DFT results

When GaO8Sb2Tl (Cmmm) is calculated with r2SCAN, the mean Bader effective charge QB of Tl is 1.76 e, the mean Bader effective charge QB of Ga is 2.07 e, the mean Bader effective charge QB of Sb is 3.06 e and the mean Bader effective charge QB of O is -1.24 e. When 4H-niobium diselenide is calculated with r2SCAN+rVV10, the mean Bader effective charge QB of Nb is 1.56 e and the mean Bader effective charge QB of Se is -0.78 e. When NaIn(SeO3)2 (Pnma) is calculated with r2SCAN, the mean Bader effective charge QB of Na is 0.91 e, the mean Bader effective charge QB of In is 2.07 e, the mean Bader effective charge QB of Se is 2.07 e and the mean Bader effective charge QB of O is -1.19 e. We ran r2SCAN on OPb3Zr5 (P63/mcm) and found that its mean Bader effective charge QB of Zr is 1.24 e, its mean Bader effective charge QB of Pb is -1.57 e and its mean Bader effective charge QB of O is -1.47 e. When GaLaNi2Sn (P4/nmm) is calculated with r2SCAN, the mean Bader effective charge QB of La is 1.53 e, the mean Bader effective charge QB of Ni is -0.59 e, the mean Bader effective charge QB of Ga is -0.11 e and the mean Bader effective charge QB of Sn is -0.25 e. We ran r2SCAN on Ti6AuAl5 (P2/m) and found that its mean Bader effective charge QB of Ti is 0.89 e, its mean Bader effective charge QB of Au is -2.49 e and its mean Bader effective charge QB of Al is -0.57 e. When Al15Cu2Ga3La5 (I4mm) is calculated with r2SCAN, the mean Bader effective charge QB of La is 1.35 e, the mean Bader effective charge QB of Cu is -2.14 e, the mean Bader effective charge QB of Ga is -2.02 e and the mean Bader effective charge QB of Al is 0.24 e. We ran r2SCAN on HfVSi (P4/nmm) and found that its mean Bader effective charge QB of Hf is 1.32 e, its mean Bader effective charge QB of V is 0.57 e and its mean Bader effective charge QB of Si is -1.89 e.